With PBEsol+SOC, we obtain for Cu2 Hf1 Ti3 (P4/mmm) (remark: another spin order may be lower) a magnetic moment per formula unit of 1.15 μB.
Calculations on Co1 Cu1 Ti2 (P4mm) with PBEsol (remark: another spin order may be lower) yield a magnetic moment of 0.58 μB/formula unit.
Calculations on Cs1 F6 Ir1 (P-1) with r2SCAN yield a magnetic moment per formula unit of 0.00 μB.
With r2SCAN+rVV10, we obtain for Cd1 P1 Sb1 Sr2 (Cmc21) a net moment of 0.00 μB/formula unit.
Calculations on F10 Na1 Sr4 (C2/m) with r2SCAN yield a total spin moment of 1.00 μB/formula unit.
With r2SCAN, we obtain for LiAuGa (P-62m) a magnetic moment of 0.00 μB/formula unit.
Calculations on Rb1 Sb1 Te2 (R-3m) with r2SCAN yield a magnetic moment of 0.00 μB/formula unit.
With r2SCAN+rVV10, we obtain for N2 W1 (P-6m2) a magnetic moment per formula unit of 0.00 μB.
Calculations on O3 Ti1 V1 (R3c) with PBE yield a net magnetic moment of 0.00 μB per formula unit.
Calculations on Ge1 N3 Ti4 (R-3m) with PBEsol yield a total magnetic moment of 0.00 μB per formula unit.
Calculations on H2 O6 P2 U1 (P-3m1) with r2SCAN+rVV10 yield a total spin moment per formula unit of 0.00 μB.
Calculations on B4 Cd1 Ni4 (Pmmn) with r2SCAN yield a net magnetic moment of 0.00 μB/formula unit.